We ran PET-OMat-S (machine-learned potential) on RbSbTe2 in R3m, rhombohedral and found that its G_VRH is 12.10 GPa, its Young's modulus (Voigt–Reuss–Hill average) is 31.14 GPa, its elastic stiffness c11 is 39.49 GPa, its elastic stiffness c12 is 15.79 GPa, its elastic stiffness c13 is 17.31 GPa and its elastic stiffness c33 is 39.88 GPa. We ran r²SCAN + spin-orbit coupling on CrB-type vanadium monoboride in Cmcm, orthorhombic (remark: The undoped crystal's own electrons and holes change the coefficient by 10 μV/K or more up to 10²¹ per cm³ at 300 K, up to 10²¹ at 600 K and up to 10²¹ at 900 K, and the second set's often at heavier doping and lower temperature too. Those values, of which some even have their sign reversed, hang on the overlap, and on giving electrons and holes the same relaxation time. r2SCAN can close a real gap. HSE06 gives these bands no gap) and found that its thermopower S (undoped, c direction, 300 K) is -15 uV/K, its thermopower S (undoped, c direction, 600 K) is -25 uV/K and its thermopower S (undoped, c direction, 900 K) is -29 uV/K.